DFT results

Compound, Space group, Case, Method, Result
Al2SeSTe, Cc, -, HSE06, atomic volume 27 A^3/atom
YF3, P63/m, "F vacancy, in the growth that favours it most", r²SCAN with HSE06 band edges, "defect formation energy ΔHD,q (q = +1, EF = EV) -6.45 eV; defect formation energy ΔHD,q (q = 0, EF = EV) 0.86 eV; defect formation energy ΔHD,q (q = -1, EF = EV) 9.32 eV; defect formation energy ΔHD,q (q = -2, EF = EV) 19.79 eV; defect formation energy ΔHD,q (q = -3, EF = EV) 30.30 eV"
Cr2Ni9Sn, P4/mmm, -, r²SCAN, mean Bader charge on chromium atoms 0.85 e; mean Bader charge on nickel atoms -0.25 e; mean Bader charge on tin atoms 0.57 e
Ra2Cu3O4Cl2, I4/mmm, -, r²SCAN+U, EFG tensor eigenvalue Vzz for Ra -10.8 ×10²¹ V/m²; η of the EFG at Ra 0.01; EFG tensor eigenvalue Vzz for O 8.79 ×10²¹ V/m²; η of the EFG at O 0.52; magnitude of e²qQ/h at the O site 5.44 MHz; highest nuclear quadrupole resonance frequency of oxygen 1.56 MHz
Li3FeN2, Ibam, 300 K, r²SCAN, median group speed of heat-carrying modes in the direction of best heat conduction 5.3 km s⁻¹; median lifetime of heat-carrying phonons along the direction of highest thermal conductivity 2.5 ps
Fr3Pb4F12, Im-3m, -, r²SCAN, density of states at the Fermi level with spin-orbit coupling 0.15 per eV per atom
Mn3Ga2Si4, Cmcm, "double counting: fixed, bands: pbesol, kelvin: 600", PBEsol+DMFT at 600 K with a fixed double counting, magnetic-ion contribution to the states at the poorer edge of the DMFT gap (0 if there is no gap or a wide band sets it) 0.00 %
ThSe2, Pnma, 300 K, r²SCAN+rVV10, lattice thermal conductivity 1.6 W/(m K); phonon thermal conductivity of the isotopically pure crystal 1.7 W/(m K); κ_lat (grain size 100 nm) 1.3 W/(m K); phonon thermal diffusivity Dph 1.0 mm²/s; volumetric heat capacity at constant volume 1.57 MJ/(m³ K); heat-capacity-weighted anharmonic phonon linewidth as a percentage of frequency 2.0
Ru6Pd5Ni, Immm, -, r²SCAN, DOS near EF (about ±0.4 eV) 1.361 states/eV per atom
K(110) on WB(112) (α-MoB structure), -, -, r²SCAN+rVV10, W_sep 1.20 J/m^2; adhesion work (no more than twice the surface energy of the metal) 0.26 J/m^2; contact angle 0 °; equilibrium interfacial distance d0 2.55 Å
CaMg2Ga2N4, Cm, -, r²SCAN, modulus of rigidity (G) 70 GPa; Young modulus 177 GPa
NaZnZr2F11, C2/m, -, r²SCAN, EFG tensor eigenvalue Vzz for Na 1.83 ×10²¹ V/m²; η of the EFG at Na 0.12; magnitude of e²qQ/h at the Na site 4.60 MHz; highest nuclear quadrupole resonance frequency of sodium 2.30 MHz; EFG tensor eigenvalue Vzz for Zn 1.25 ×10²¹ V/m²; η of the EFG at Zn 0.34